Simulation summary

Calculations on AcAsO3 [P2_1/m] with r2SCAN yield a distance between the nearest arsenic and oxygen atoms of 1.77 angstrom and a distance between the nearest actinium and oxygen atoms of 2.64 angstrom.